With r2SCAN with HSE06 band edges, we obtain for F on O's site in monoclinic ZrO2 (P21/c) (site 4e at 0.43 0.17 0.66, in the growth that favours it most) (remark: further charges may be stable) a formation energy with Fermi level in mid gap of -1.70 eV.
With r2SCAN+rVV10 with HSE06 band edges, we obtain for N on Te's site in HgCd3Te4 (P-43m) (in the growth that favours it most) a formation energy with Fermi level in mid gap of 3.66 eV.
Calculations on Sb substituting for Ge (SbGe) in CdGeN2 (I-42d) (atomic chemical potentials pinned by the products of host decomposition) with r2SCAN with HSE06 band edges (remark: further charges may be stable) yield a formation energy with Fermi level in mid gap of 0.93 eV.
With r2SCAN with HSE06 band edges, we obtain for Ho on Ag's site in Ag2ScInO4 (P-3m1) (in equilibrium with the phases into which the crystal would decompose) (remark: further charges may be stable) a formation energy with Fermi level in mid gap of 4.03 eV.
Calculations on Mg on Cu's site in SrCuSF (P4/nmm) (in the growth that favours it most) with r2SCAN with HSE06 band edges yield a formation energy with Fermi level in mid gap of 1.91 eV.
Calculations on Tl on Pb's site in K2Pb(SO4)2 (R-3m) (in the growth that favours it most) with r2SCAN with HSE06 band edges (remark: further charges may be stable) yield a formation energy with Fermi level in mid gap of -0.83 eV.
With r2SCAN with HSE06 band edges, we obtain for the O vacancy (VO) in dolomite (CaMg(CO3)2) (optimal growth conditions for forming the defect) a formation energy with Fermi level in mid gap of 2.48 eV.
With r2SCAN+rVV10 with HSE06 band edges, we obtain for the Se vacancy (VSe) in Bi2Se2S (R3m) (Wyckoff position 3a at (0, 0, 0.39), chemical potentials most favourable to the defect) (remark: further charges may be stable) a formation energy with Fermi level in mid gap of 0.56 eV.
Calculations on Te on the Sb site (TeSb) in HgGa4Sb4Te (R3m) (Wyckoff position 3a at (0, 0, 0.05), chemical potentials most favourable to the defect) with r2SCAN+rVV10 with HSE06 band edges yield a formation energy with Fermi level in mid gap of 0.36 eV.
Calculations on interstitial Si in olivine-type Mg2SiS4 (Pnma) (in the growth that favours it most) with r2SCAN with HSE06 band edges yield a formation energy with Fermi level in mid gap of 3.87 eV.
Calculations on In substituting for Cd (InCd) in hexagonal CdTe (optimal growth conditions for forming the defect) with r2SCAN+rVV10 with HSE06 band edges (remark: further charges may be stable) yield a formation energy with Fermi level in mid gap of 0.05 eV.
With r2SCAN+rVV10 with HSE06 band edges, we obtain for N substituting for Se (NSe) in Sn3TeSe8 (R-3m) (18h site at (0.16, 0.84, 0.08), under the most favorable growth conditions for the defect) (remark: further charges may be stable) a formation energy with Fermi level in mid gap of 3.49 eV.
With r2SCAN with HSE06 band edges, we obtain for Zn on the N site (ZnN) in Zn2TaN3 (Cmc21) (lattice site 4a (0 0.35 0.86), host decomposition products as atomic reservoirs) (remark: further charges may be stable) a formation energy with Fermi level in mid gap of 5.04 eV.
Calculations on the Sc vacancy (VSc) in Sc3GaO6 (R-3) (optimal growth conditions for forming the defect) with r2SCAN with HSE06 band edges yield a formation energy with Fermi level in mid gap of 1.77 eV.
With r2SCAN with HSE06 band edges, we obtain for Mg vacancy in Sr3Mg2Cu2As4 (P-3m1) (in the growth that favours it most) (remark: further charges may be stable) a formation energy with Fermi level in mid gap of 0.20 eV.
Calculations on Te on the Cd site (TeCd) in ordered Cd0.5Zn0.5Te (Cm) (Wyckoff position 2a at (0.24, 0, 0.74), chemical potentials most favourable to the defect) with r2SCAN+rVV10 with HSE06 band edges (remark: further charges may be stable) yield a formation energy with Fermi level in mid gap of 1.32 eV.